First-principles data

monoclinic Fe₂Sb₃As (Pm, no. 6); r2SCAN; cell volume: 119.2 Å³; number of formula units Z: 1
Sc2S3 (C2/c); r2SCAN+D3(BJ); unit-cell volume (20 atoms): 416.8 Å³
orthorhombic ZrTi₅O₂ (Imm2, no. 44); r2SCAN+D3(BJ)-ATM (remark: doubtful: the cells may differ in a second way, such as a distortion that only some of them made, so their differences needn't come from the stated change); volume of the unit cell: 226.0 Å³; number of formula units Z: 2
orthorhombic LiScRu₂O₆ (Pmc2₁, no. 26); PBEsol; volume of the unit cell: 197.4 Å³; number of atoms in the cell: 20
triclinic Ru₃Pt₃Ag₄Cu₄ (P1̄, no. 2); PBEsol; volume of the conventional unit cell (Z = 1): 198.6 Å³
cubic Ca₆SiGeN₂ (Fm3̄m, no. 225); SCAN; unit-cell volume: 877.9 Å³; number of formula units Z: 4
triclinic C₁₃H₁₃BrCuN₂O₂ (P1̄, no. 2); r2SCAN+rVV10; unit cell volume: 624.0 Å³; number of formula units Z: 2; volume per atom: 9.750 Å³
monoclinic Co₄Pt₅Ni (P2/m, no. 10); EAM (force field); unit cell volume: 128.3 Å³; number of atoms in the cell: 10; volume per atom: 12.83 Å³
tetragonal La₃O₄Cl (P4/mmm, no. 123); PET-MAD-S 1.6 (machine-learned potential); unit-cell volume: 154.2 Å³; number of formula units Z: 1
Sr2Sn2ZnCdSb4 (Cm); r2SCAN; conventional cell volume: 613.3 Å³; number of formula units Z: 2
Z-phase TaCrN (P4/nmm); HSE06; unit cell volume: 65.32 Å³; number of formula units Z: 2
tetragonal CaZnGa₂Al (I4̄m2, no. 119); r2SCAN; cell volume (10 atoms): 190.8 Å³
tetragonal SrAl₂Te₄ (I422, no. 97); rVV10; unit cell volume (Z = 2): 475.2 Å³
orthorhombic InGa₂N₃ (Imm2, no. 44); AM05; conventional cell volume: 153.9 Å³; number of atoms in the cell: 12
BaAg2Te2 (I4/mmm); TM; volume of the conventional unit cell: 281.0 Å³; number of formula units Z: 2
orthorhombic Ti₃Ga (Pmmn, no. 59); PBEsol; unit cell volume (8 atoms): 126.5 Å³